According to r²SCAN, TaRu2 (space group Pnma) has a magnetic moment per formula unit of 0.00 μB.
At the rev-vdW-DF2 level, BaCoSO (space group P21/m) shows a magnetic moment per formula unit of 0.00 μB.
At the BEEF-vdW level, MnCoNi4 (space group Pmm2) (remark: another spin order may be lower) shows a magnetic moment per formula unit of 7.54 μB.
According to r2SCAN+rVV10, RbAu2NbS4 (space group I222) has a magnetic moment per formula unit of 0.00 μB.
At the r²SCAN level, Rb3P (trirubidium phosphide) (space group P63/mmc) shows a magnetic moment per formula unit of 0.00 μB.
At the PBEsol level, Co3NiSiGe (space group Pmn21) (remark: another spin order may be lower) shows a magnetic moment per formula unit of 1.55 μB.
According to PBEsol, corundum-type iron sesquioxide has a magnetic moment per formula unit of 0.00 μB.
According to r²SCAN, TiFe7 (space group Im-3m) has a magnetic moment per formula unit of 15.46 μB.
At the r2SCAN+U level, CsNiO2 (space group Fd-3m) shows a magnetic moment per formula unit of 0.00 μB.
At the r2SCAN+rVV10 level, cubic perovskite TlNiF3 (remark: not the ground state) shows a magnetic moment per formula unit of 2.0 μB.
According to PBE, La2MnGa10 (space group I4/mmm) has a magnetic moment per formula unit of 0.00 μB.
At the r2SCAN+rVV10 level, Nb2W3 (space group I4/mmm) shows a magnetic moment per formula unit of 0.00 μB.
At the HSE06 level, Ni2Pt (space group P-3m1) (remark: another spin order may be lower) shows a magnetic moment per formula unit of 2.45 μB.
According to PBE, GdNi (space group Pm-3m) has a magnetic moment per formula unit of 0.00 μB.
According to r²SCAN, ScW2N5 (space group Cmcm) has a magnetic moment per formula unit of 0.00 μB.
At the r²SCAN level, K2CrP2 (space group Ibam) shows a magnetic moment per formula unit of 0.00 μB.
At the r2SCAN+rVV10 level, Na2ReO3 (space group P21/m) shows a magnetic moment per formula unit of 0.00 μB.
At the r2SCAN+rVV10 level, zinc-blende cadmium(II) selenide (space group F-43m) shows a magnetic moment per formula unit of 0.00 μB.
At the r²SCAN level, La2ScNiPt2C4 (space group Pmm2) shows a magnetic moment per formula unit of 0.00 μB.
At the r²SCAN level, Ta4VS8 (space group P63/mmc) shows a magnetic moment per formula unit of 0.00 μB.
According to r²SCAN, CuPtSbSe3 (space group P21) has a magnetic moment per formula unit of 0.00 μB.
At the r²SCAN level, Fe7Ge (space group I4/mmm) shows a magnetic moment per formula unit of 18.59 μB.
According to PBEsol+SOC, Mn3Ag3O4 (space group R-3m) (remark: not the ground state) has a magnetic moment per formula unit of 13.99 μB.
According to PBEsol, Mn4Co3Ni (space group I4/mmm) has a magnetic moment per formula unit of 16.89 μB.
At the r²SCAN level, MoSBr (space group F-43m) shows a magnetic moment per formula unit of 0.00 μB.
At the r²SCAN level, TlGaO2 (space group P21/m) shows a magnetic moment per formula unit of 0.00 μB.
According to rev-vdW-DF2, L21 Co2TiAl has a magnetic moment per formula unit of 0.99 μB.
According to HSE06, RbAcS2 (space group P63mc) has a magnetic moment per formula unit of 0.00 μB.
According to r²SCAN, Sr9Cu2Zn4O14 (space group C2/m) has a magnetic moment per formula unit of 0.00 μB.
At the PBEsol level, MnOs3B8 (space group P63/mmc) shows a magnetic moment per formula unit of 0.00 μB.
At the LDA level, Ni4SiGeO8 (space group F-43m) (remark: doubtful; another spin order may be lower) shows a magnetic moment per formula unit of 8.00 μB.
At the HSE06 level, LuY2O4F (space group R-3m) shows a magnetic moment per formula unit of 0.00 μB.